## orthorhombic CrO4V
r2SCAN+U results
average on-site harmonic force constant for chromium: 322 N/m
average on-site harmonic force constant for vanadium: 765 N/m
average on-site harmonic force constant for oxygen: 262 N/m

## Br6Cu2HgZn in C2
r2SCAN+rVV10 results
bulk elastic modulus: 25 GPa

## Ca2GaNi3Si4 in P-4m2
r²SCAN results
modulus of rigidity (G): 57.0 GPa
modulus of elasticity: 147 GPa
Poisson ratio: 0.28
D_calc: 4.69 g/cm³
bulk modulus of elasticity: 113 GPa
universal elastic anisotropy index: 0.26

## CaMgPd5P2 in P4/mmm
r²SCAN results
density of states at the Fermi level: 0.23 per eV per atom

## PdPt8 in I4/mmm, (110) surface plane, 17.6 Å thick
HSEsol results
WF: 5.87 eV

## GaGeNi in F-43m
r²SCAN results
magnetic moment: 0.00 μ_B/atom

## SrMg2Zn2Ga2 in R-3m
r²SCAN results
Zn 3d orbital occupancy per atom: 10
zinc 3d band centre (filled states only, Fermi level at zero): -7.64 eV
Ga 4s orbital occupancy per atom: 1.6
gallium 4s band centre (filled states only, Fermi level at zero): -6.58 eV
Ga 4p orbital occupancy per atom: 3.8
gallium 4p band centre (filled states only, Fermi level at zero): -2.31 eV

## AlBr4Cu in P-42c, selenium incorporated on the bromine sublattice
r2SCAN+rVV10 with HSE06 band edges results
remark: further charges may be stable
zero-phonon energy for electron capture at a centre of charge 0: 2.11 eV
structural relaxation energy after a defect of charge 0 captures an electron: 0.26 eV
average phonon energy for electron capture in charge state 0: 43 meV
lower-bound Huang-Rhys factor for capture of an electron by the defect with charge 0: 6.0
classical activation energy for non-radiative electron capture by a centre of charge 0: 3.33 eV
emission maximum assuming radiative electron capture by a center of charge 0: 1.85 eV

## Pt4B in R-3m
r²SCAN results
ηQ(B): 0.00

## β-RbCrCl3 in C2/m
GGA-PBEsol results
remark: not the ground state
highest spin magnetic moment among all atomic sites: 3.470 μB

## NiMnSb(110) [F-43m]/TiCoSb(110) [F-43m] stack
r2SCAN+rVV10 with HSE06 band edges results
remark: this method failed a lab check: a barrier's change between two metals on one substrate
n-type Schottky barrier: 0.65 eV
p-type Schottky barrier: 0.75 eV

## AlMgY in Imma
r²SCAN results
Y 4d orbital occupancy per atom: 2.3
yttrium 4d band centre (filled states only, Fermi level at zero): -1.45 eV
Al 3p orbital occupancy per atom: 2.8
aluminum 3p band centre (filled states only, Fermi level at zero): -2.32 eV